DFT results

| crystal | symmetry | system | method | remark | result |
|---|---|---|---|---|---|
| Ca₂In₃ | Fdd2 | - | r2SCAN | - | calculated band gap E_g 0.00 eV |
| CsPbBrF₂ | Cmcm | - | r2SCAN | - | cell volume per atom 27.6 Å3/atom |
| CuAu-type InGaP₂ | - | - | HSE06 + spin-orbit coupling | - | intrinsic conductivity normalised by the relaxation time τ at 900 K 9.4e-05 ×10¹⁸ per Ω m s |
| NaHg₂InBr₄ | P1 | - | r²SCAN+rVV10 shifted to the HSE06 gap | - | index of refraction at 589 nm for light polarized almost perpendicular to the ac-plane 2.08; n at 589 nm along the indicatrix axis 31° from the crystallographic c axis 2.13; principal refractive index at 589 nm (6° from a) 2.24 |
| EuB₂S₄ | P2₁/c | - | Boltzmann equation in r²SCAN | - | off-diagonal share of the lattice thermal conductivity at 300 K from r2SCAN Boltzmann transport 11.00 %; mean ratio of phonon line width to phonon frequency at 300 K (DFT-BTE, r2SCAN) 1.60 % |
| La₂Cu₄ZnGe₃ | P-4m2 | - | r2SCAN | - | elastic shear modulus 53.6 GPa; elastic modulus (E) 137 GPa; Poisson's ratio (μ) 0.27; mass density 7.53 g/cm3; incompressibility K 100 GPa; universal anisotropy index (5G_V/G_R + K_V/K_R − 6) 0.46 |
| perovskite YScO₃ | - | -1% uniaxial deformation along [001] | PBEsol | - | onset of the high-absorption region (α ≥ 10/μm) 4.864 eV; optical reflectivity at a wavelength of 589 nm 15.15 %; refractive index at 589 nm 2.275; imaginary refractive index (589 nm) 0.000; refractive index at 193 nm 2.570; imaginary refractive index (193 nm) 1.250 |
| melt-quenched amorphous 44.9Ta₂O₅-24.6La₂O₃-30.5PbO (mol%) | - | - | r²SCAN with HSE06's shift | a learned potential made the glass | calculated Tauc bandgap E_g 4.212 eV; refractive index at 633 nm 2.123 |
| Mg₆NiO₈ | Fm-3m | - | r²SCAN+U | - | elastic shear modulus 116 GPa; elastic modulus (E) 279 GPa; Poisson's ratio (μ) 0.20; mass density 3.82 g/cm3; incompressibility K 155 GPa; universal anisotropy index (5G_V/G_R + K_V/K_R − 6) 0.03 |
| Sc₂Mg₂Fe | I4/mmm | - | r²SCAN + spin-orbit coupling | - | orbital contribution to the Sc magnetic moment with spins oriented along the c axis -0.002 μ_B; m_orb(Sc) for M ∥ a -0.002 μ_B |
| Ba₂LaRuO₆ | P-1 | under biaxial strain of +0.5% in the (100) plane | r2SCAN | not the ground state | lowest zone-center optical phonon frequency (negative if imaginary) 49.50 cm⁻¹ |
| MoAl₅ | P6₃22 | - | HSE06 + spin-orbit coupling | - | conductivity-to-relaxation-time ratio (undoped, a direction, 300 K) 340 ×10¹⁸ per Ω m s; conductivity-to-relaxation-time ratio (undoped, a direction, 600 K) 340 ×10¹⁸ per Ω m s; conductivity-to-relaxation-time ratio (undoped, a direction, 900 K) 340 ×10¹⁸ per Ω m s; c-axis electrical conductivity per relaxation time σ/τ of the undoped material at 300 K 310 ×10¹⁸ per Ω m s; c-axis electrical conductivity per relaxation time σ/τ of the undoped material at 600 K 310 ×10¹⁸ per Ω m s; c-axis electrical conductivity per relaxation time σ/τ of the undoped material at 900 K 310 ×10¹⁸ per Ω m s |
| Sr3NiAu | C2/m | - | r2SCAN | - | per-atom electron population of the occupied Ni(3d) states 9.1; centroid of the occupied Ni 3d PDOS (E_F = 0) -1.69 eV; per-atom electron population of the occupied Au(5d) states 9.9; centroid of the occupied Au 5d PDOS (E_F = 0) -4.66 eV |
| Sc₃Se₂S₂ | C2/m | - | r2SCAN | - | E_form -2.12 eV atom⁻¹ |
| BaRhZn₂ | Cmcm | - | r2SCAN | - | hyperbolic bandwidth 0.00 eV; average interband ε₂ between 800 and 2500 nm 24 |
| Bi₂ZnPdO₆ | R3 | - | r²SCAN + spin-orbit coupling | The undoped crystal's own electrons and holes change the coefficient by 10 μV/K or more up to 10¹⁸ per cm³ at 600 K and up to 10¹⁹ at 900 K, and the second set's often at heavier doping and lower temperature too. Those values, of which some even have their sign reversed, hang on the gap, and on giving electrons and holes the same relaxation time. r2SCAN usually makes a gap too narrow. HSE06 gives these bands a gap of 1.74 eV | intrinsic a-axis thermopower at 600 K -606 uV/K; intrinsic a-axis thermopower at 900 K -424 uV/K; intrinsic Seebeck coefficient along the c axis at 600 K -423 uV/K; intrinsic Seebeck coefficient along the c axis at 900 K -342 uV/K |
| La₂AgP₂O | C2/m | - | r2SCAN | - | E_form -1.88 eV atom⁻¹ |
| WNi9In2 | P4/mmm | - | r2SCAN | - | intensity reflection coefficient at 450 nm 61 %; intensity reflection coefficient at 550 nm 59 %; intensity reflection coefficient at 633 nm 63 %; intensity reflection coefficient at 650 nm 65 % |
| ScAlB3 | Cmcm | - | r2SCAN | - | absorption cross section per unit volume of a small sphere in water from 400 to 700 nm 14 μm²/μm³; absorption cross section per unit volume of a small sphere in water from 700 to 1350 nm 8.5 μm²/μm³ |
| La₅Ag₄Al | P4/mmm | - | r2SCAN | - | cell volume per atom 27.8 Å3/atom |
| Sr₄ZnCdSn₄O₂S₁₂ | P-4 | - | PBEsol | - | incompressibility 43 GPa |
| BaMnGaF₇ | C2/c | - | r²SCAN+U | - | mean onsite force constant of the barium atoms 90 N/m; mean onsite force constant of the manganese atoms 148 N/m; mean onsite force constant of the gallium atoms 383 N/m; mean onsite force constant of the fluorine atoms 114 N/m |
| NiCo₂Se₄(010) surface | C2/m | film thickness 5.3 Å | PET-OMat-S (machine-learned potential) | - | surface energy per unit area 0.48 J m-2 |
| CaTaSbO6 | P-31c | - | r2SCAN | - | electron effective mass 0.90 m₀ |